Calculated properties

polar orthorhombic hafnia (Pca2_1, no. 29), complex of Si incorporated on the Hf sublattice and Zr incorporated on the Hf sublattice (Si_Hf–Zr_Hf) by r²SCAN -> binding energy (positive if they attract) (Si_Hf(+1) + Zr_Hf(0) → Si_Hf–Zr_Hf(+1)) 0.03 eV, binding energy (positive if they attract) (Si_Hf(0) + Zr_Hf(0) → Si_Hf–Zr_Hf(0)) 0.02 eV, binding energy (positive if they attract) (Si_Hf(-1) + Zr_Hf(0) → Si_Hf–Zr_Hf(-1)) 0.03 eV, binding energy (positive if they attract) (Si_Hf(-2) + Zr_Hf(0) → Si_Hf–Zr_Hf(-2)) 0.05 eV
Sc4Ni6SiGe (P-3m1, no. 164), +0.8% [11-20] uniaxial strain by MACE-MPA-0 (machine-learned potential) -> volume 14.2 Å³/atom
K2InAsCl6 (R3, no. 146) by r2SCAN+rVV10 -> energy above hull 219 meV/atom, cohesive energy 2.98 eV/atom, density 2.68 g/cm³
yttrium platinum germanide (YPt5Ge2) (Immm, no. 71) by r²SCAN (remark: metallic, and in good metals electrons carry most of the heat) -> bulk over shear modulus 3.30, longitudinal sound speed 4.11 km/s, transverse sound speed 1.91 km/s, mean sound speed 2.15 km/s, Debye temperature 248 K, minimum lattice thermal conductivity 0.66 W/(m K)
potassium copper oxide (K3CuO3) (P-1, no. 2) by r²SCAN -> volume 17.0 Å³/atom
Ba-Mg-Ga compound BaMg3Ga (P2_1/m, no. 11) by r²SCAN -> quadrupole coupling size (Ga) 11.0 MHz, highest NQR line (Ga) 5.99 MHz
barium magnesium rhenium nitride (Ba3MgRe2N6) (P-3m1, no. 164) by r2SCAN + spin-orbit coupling -> valence spin splitting 0.00 meV, valence spin splitting coefficient α 0.00 eV Å, conduction spin splitting 0.00 meV, conduction spin splitting coefficient α 0.00 eV Å
BaTi4O9 (Pmmn) by a fit to the RPA's screening (on r2SCAN's bands) -> inverse range of the screening 1.39 Å⁻¹
Ti-Ni-Pd compound Ti6NiPd5 (C2/m, no. 12) by r²SCAN -> electrons per atom (filled shells, Ti 3d) 2.8, band centre from the Fermi level (filled shells, Ti 3d) -1.81 eV, electrons per atom (filled shells, Ni 3d) 8.8, band centre from the Fermi level (filled shells, Ni 3d) -2.07 eV, electrons per atom (filled shells, Pd 4d) 9.2, band centre from the Fermi level (filled shells, Pd 4d) -3.93 eV
francium zirconium tungsten oxide (Fr2ZrW3O12) (C2, no. 5), Nb incorporated on the W sublattice (Nb_W), 2b site (0, 0.48, 0.5) by HSE06 -> transition level above valence band (+3/+2) 0.90 eV, transition level below conduction band (+3/+2) 3.49 eV
La2NiRuB2N2 (P-4m2, no. 115) by r²SCAN -> electrons per atom (filled shells, La 5d) 1.6, band centre from the Fermi level (filled shells, La 5d) -3.33 eV, electrons per atom (filled shells, La 4f) 0.2, band centre from the Fermi level (filled shells, La 4f) -2.56 eV, electrons per atom (filled shells, Ni 3d) 8.8, band centre from the Fermi level (filled shells, Ni 3d) -2.05 eV
C5H3BrN2O2 (P1, no. 1), external pressure of 4 GPa by DD-r2SCANH+SOC -> computed smallest direct gap 4.204 eV, median energy of the optical transitions 9.466 eV
Li2BaMg2Si2 (R-3m), holes by r2SCAN + spin-orbit coupling (remark: The undoped crystal's own electrons and holes change the coefficient by 10 μV/K or more up to 10²⁰ per cm³ at 300 K, up to 10²⁰ at 600 K and up to 10²⁰ at 900 K, and the second set's often at heavier doping and lower temperature too. Those values, of which some even have their sign reversed, hang on the overlap, and on giving electrons and holes the same relaxation time. r2SCAN can close a real gap. HSE06 gives these bands no gap) -> Seebeck coefficient at 900 K (doping 1e+18 per cm³) -29 μV/K, Seebeck coefficient at 900 K (doping 1e+19 per cm³) -26 μV/K, Seebeck coefficient at 900 K (doping 1e+21 per cm³) 80 μV/K
CrRu2Sn (R-3m), Fe substituting for Cr, 1 in 8 by optB88-vdW -> spin polarisation near the Fermi level 1.63 %, net spin moment of the cell 2.281 μB, largest spin moment on one atom 3.153 μB
sodium strontium actinium oxide (NaSr2AcO4) (P2/m, no. 10) by r²SCAN -> energy above hull 49 meV/atom, cohesive energy 5.28 eV/atom, density 5.89 g/cm³, formation energy with spin-orbit coupling -2.837 eV/atom
Sn3Ge5Si6 (Cm, no. 8) by r²SCAN -> formation energy 0.10 eV/atom
yttrium aluminum silicide (Y2AlSi) (Amm2, no. 38) by r²SCAN -> shear modulus 56.9 GPa, Young's modulus 138 GPa, Poisson ratio 0.21, density 4.12 g/cm³, hydrostatic bulk modulus 78.6 GPa, universal anisotropy index 0.37
RbPt2Se3 (R-3m) by PET-OMat-S (machine-learned potential) -> mean lattice thermal conductivity at 300 K 1.635 W/(m K), lattice thermal conductivity across the c axis at 300 K 2.290 W/(m K), lattice thermal conductivity along the c axis at 300 K 0.326 W/(m K), mean lattice thermal conductivity at 300 K with a single isotope of each element 1.695 W/(m K)
copper molybdenum selenide (CuMoSe4) (P-1, no. 2) by r²SCAN -> density of states within about 0.4 eV of the Fermi level 0.505 states/eV per atom
PTeS3 (P21/c) by r2SCAN+rVV10 -> hole density of states mass 4.7 m_e, effective density of valence states at 300 K 2.5e+20 per cm³, distance to the next valence band 0.00 eV
Ba2PbB6O12 (R-3, no. 148) by r²SCAN -> distance to the next valence band 1.05 eV
SrLaON (Pbcm, no. 57) by r²SCAN -> field gradient Vzz (N) 1.26 ×10²¹ V/m², field gradient's asymmetry (N) 0.69, quadrupole coupling size (N) 0.623 MHz, highest NQR line (N) 0.575 MHz
LuV6Sn6 (P6/mmm) by r²SCAN -> states at Fermi level with spin-orbit coupling 0.30 per eV per atom
Sc2ZrZn3 (P4/mmm) by r²SCAN -> mean interband ε2 from 800 to 2500 nm 21